Computed values

Calculations on amorphous Si76Ba17B7 oxide with r2SCAN+rVV10 (remark: a learned potential made the glass) yield a vibrational specific heat (harmonic, T = 100 K) of 0.239 kJ/(kg K), a vibrational specific heat (harmonic, T = 150 K) of 0.351 kJ/(kg K), a vibrational specific heat (harmonic, T = 200 K) of 0.442 kJ/(kg K), a vibrational specific heat (harmonic, T = 250 K) of 0.519 kJ/(kg K), a vibrational specific heat (harmonic, T = 300 K) of 0.583 kJ/(kg K) and a vibrational specific heat (harmonic, T = 400 K) of 0.681 kJ/(kg K).